Calculated properties

With HSE06, we obtain for RbKBiNbO6 (Pc) a calculated band gap of 0.64 eV.
With WC, we obtain for trigonal Al2BP3 (P3m1) a calculated band gap of 0.94 eV.
With HSE06, we obtain for monoclinic chromium rhodium chloride (CrRhCl6) (C2) a calculated band gap of 3.33 eV.
Calculations on CV2 (P-3m1) with HISS yield a calculated band gap of 0.00 eV. Experimentally, VC0.5 (alloy, orthorhombic, Pbcn) has a band gap of 0 eV (a metal, no gap).
With HSE06, we obtain for monoclinic bismuth zinc nickel oxide (Bi2ZnNiO6) (P2_1/c) a calculated band gap of 0.66 eV.
With r2SCAN+rVV10, we obtain for monoclinic cobalt titanium telluride (CoTiTe4) (P2/m) a calculated band gap of 0.00 eV.
Calculations on orthorhombic NiMn intermetallic (Pmmn) with HISS yield a calculated band gap of 0.00 eV. Experimentally, NiMn (L1_0, P4/mmm) has a band gap of 0 eV (a metal, no gap).
With r2SCAN, we obtain for monoclinic Ag13Al5 intermetallic (Pm) a calculated band gap of 0.00 eV.
Calculations on orthorhombic actinium plutonium oxide (AcPuO5) (Immm) with HSE06 yield a calculated band gap of 2.95 eV.
With vdW-DF3-opt1, we obtain for tetragonal In4NP2As (P-4m2) a calculated band gap of 0.00 eV.
With HSE06, we obtain for orthorhombic Cd2SSe (Cccm) a calculated band gap of 0.66 eV.
With HSE06@PBE, we obtain for β-quartz silicon dioxide a calculated band gap of 7.53 eV. Measurements on SiO2 (phase not stated) find a band gap of 9.0 eV (300 K).
With HSE03, we obtain for tetragonal tungsten molybdenum oxide (WMo2O6) (P4_2/mnm) a calculated band gap of 0.00 eV.
With vdW-DF-cx, we obtain for PbGe9 (I-4m2) a calculated band gap of 0.00 eV.
With HSE06, we obtain for rhombohedral thallium holmium fluoride (TlHoF6) (R-3) (remark: 4f levels left out) a calculated band gap of 6.10 eV.
With MN12-SX, we obtain for monoclinic Ba2Ca2Zn2AsPBi2 (Cm) (pressure: 6 GPa) a calculated band gap of 0.73 eV.
With r2SCAN, we obtain for orthorhombic magnesium chromium boride (MgCrB4) (Pbam) a calculated band gap of 0.09 eV.
With HSE06, we obtain for rhombohedral nickel cobalt sulfide (Ni3Co3S8) (R-3m) a calculated band gap of 0.00 eV.
With WC, we obtain for tetragonal Y4AgGa intermetallic (P4/mmm) a calculated band gap of 0.00 eV.
With r2SCAN, we obtain for monoclinic titanium gold carbide (Ti3AuC) (P2_1/m) a calculated band gap of 0.00 eV.
Calculations on rutile-type iridium dioxide (-3% uniaxial strain parallel to [001]) with LAK yield a calculated band gap of 0.00 eV. As measured, unstrained IrO2 (rutile, P42/mnm) has a band gap of 0 eV (metallic, no gap).
Calculations on monoclinic potassium cerium sulfide (K2Ce3S6) (C2/m) with HSE06 yield a calculated band gap of 1.37 eV.
With PBE0, we obtain for CdO (F-43m) a calculated band gap of 1.65 eV. Experimentally, CdO (Fm-3m) has an optical gap of 2.3 eV.
Calculations on Mg2CdZnSe4 (P-4m2) (-1% biaxial strain in the (110) plane) with PBEsol yield a calculated band gap of 1.54 eV.
Calculations on orthorhombic SbAsTe3 (Pnma) with HSE06 yield a calculated band gap of 0.81 eV.
With HSE06, we obtain for orthorhombic calcium cobalt nitride (Ca7CoN6) (Pbcn) a calculated band gap of 2.00 eV.
With r2SCAN, we obtain for orthorhombic terbium ruthenium telluride (Tb5Ru2Te2) (Cmce) (remark: 4f levels left out) a calculated band gap of 0.00 eV.
Calculations on K2S (P63/mmc) with HSE06 yield a calculated band gap of 3.24 eV.
With HSE06, we obtain for trigonal iron cobalt silicide (Fe3Co4Si2) (P-3m1) a calculated band gap of 0.00 eV.
With r2SCAN, we obtain for rhombohedral RuCo3Ag intermetallic (R3m) (in the RuCo3Cu lattice) a calculated band gap of 0.00 eV.
With HSE06, we obtain for orthorhombic thallium indium oxide (TlInO2) (Ima2) a calculated band gap of 2.68 eV.
Calculations on KTi4AsO2Te2 (P4/mmm) with r2SCAN yield a calculated band gap of 0.00 eV.